Simulation summary

[DFT-r2SCAN] La2Pt4ZnGa3 (P-4m2): electrons per atom (filled shells, Zn 3d) = 10, band centre from the Fermi level (filled shells, Zn 3d) = -7.42 eV, electrons per atom (filled shells, Ga 4s) = 1.2, band centre from the Fermi level (filled shells, Ga 4s) = -6.93 eV, electrons per atom (filled shells, Ga 4p) = 2.2, band centre from the Fermi level (filled shells, Ga 4p) = -3.35 eV
[DFT-r2SCAN] Au6 Ca1 Sr5 (#71): electrons per atom (filled shells, Au 5d) = 9.9, band centre from the Fermi level (filled shells, Au 5d) = -4.64 eV